Simulation summary

crystal	space group	method	wavelength (dip in reflectance) [nm]	reflectance (dip in reflectance) [%]
SbAs3	R-3m	r2SCAN+rVV10	520	51
Sc4Rh2InGa	R-3m, #166	DFT (r2SCAN)	580	27
TaMo2	I4/mmm	DFT (r2SCAN)	530	54
Sr4Pd3Zn	Pmm2, #25	DFT (r2SCAN)	410	40
rock-salt titanium carbide	-	DFT (r2SCAN)	480	45
SrLa2Ga6	P6/mmm, #191	DFT (r2SCAN)	560	40
Li3Pd2Ga3	R3m	DFT (r2SCAN)	410	40
PtCuSb4	P21/c, #14	DFT (r2SCAN)	510	58